DFT results

* ZrPt2S4Te2 [C2/m]: GGA-PBEsol formation energy -0.58 eV atom⁻¹